First-principles data

With r2SCAN0, we obtain for chalcopyrite zinc silicon nitride (under biaxial strain of +1% in the (110) plane) a calculated band gap E_g of 5.67 eV.
With r2SCAN+rVV10, we obtain for Fm-3m LaSe(100)/C2/m NbAs2(10-1) a work of separation (WoS) of 1.50 J/m^2, a shortest interatomic distance across the interface of 2.85 Å and a contact potential V_c of -2.79 eV.
With DFT (r2SCAN), we obtain for the (100) surface of W4MoSi10 [C2/m] (8.3 Å film) a work function φ of 4.50 eV.
Calculations on Ac2S2Te [P-3m1] with PET-MAD-S 1.6+D3(BJ) (machine-learned potential) yield an elastic constant C44 of 28.72 GPa, a Hill-averaged Poisson ratio of 0.330, a polycrystalline longitudinal sound velocity of 3.311 km s⁻¹, an isotropic aggregate V_S of 1.668 km s⁻¹ and a θ_D^el of 174.9 K.